Calculated properties

Compound; Symmetry; Case; Method; Result
K3CuS2; R-3c; (01-12) surface; r²SCAN; surface energy 0.33 J/m2
La2B5; P21/c; -; r²SCAN; "nearest neighbours (B–B) 1.62 Å; nearest neighbours (La–B) 2.75 Å"
stannite-type copper cobalt tin selenide; -; (112) surface plane, top layer 0.5 Se (out of 3 Se), then Cu2CoSn, from the bulk band edges; HSE; surface ionization energy 5.26 eV
SrSb2O6 (10-12) [P-31m]/GeAsSe (001) [Pnna] junction; -; -; r²SCAN+rVV10; "work of separation 0.353 J/m²; shortest distance across 2.95 Å; interface dipole 0.713 eV"